Calculated properties

formula & space group & functional & result \\
\hline
MgZn₂Te₃ & P3̄m1 & DFT-PBEsol & conventional cell volume 142.7 Å³; number of atoms in the cell 6; volume per atom 23.79 Å³ \\
lithium hydride & Fm3̄m & DFT-PBE & unit cell volume (8 atoms) 65.34 Å³; volume per atom 8.167 Å³ \\
ZrAuZn & I4mm & DFT (LDA) & cell volume (Z = 2) 101.6 Å³; volume per atom 16.93 Å³ \\
Pd₉In₂Sn & P3̄m1 & DFT-PBEsol & volume of the conventional unit cell (Z = 1) 187.9 Å³; volume per atom 15.65 Å³ \\
cubic perovskite potassium zinc fluoride & Pm3̄m & DFT-PBE & unit cell volume 70.06 Å³; number of formula units Z 1 \\
Sr3V2O8 & R-3m & vdW-DF2 & unit cell volume (hexagonal axes, Z = 3) 594.1 Å³ \\
HgIn2NbF6 & P-3 & r2SCAN+rVV10 & unit cell volume (10 atoms) 173.6 Å³ \\
ZnAt₂ & P3̄m1 & r2SCAN+rVV10 & unit-cell volume (Z = 1) 104.0 Å³ \\
InGaP2 & Cm & MACE-MPA-0 (machine-learned potential) & unit-cell volume 380.3 Å³; number of formula units Z 4 \\
GaAl₅P₄N₂ & Cm & DFT-PBEsol & unit cell volume 397.6 Å³; number of formula units Z 2 \\
In5As3SO2 & Pmm2 & DFT-r2SCAN & volume of the unit cell 289.1 Å³; number of atoms in the cell 11; volume per atom 26.28 Å³ \\
NiAg₂Al & F4̄3m & PET-OMat-S (machine-learned potential) & unit-cell volume 241.5 Å³; number of formula units Z 4 \\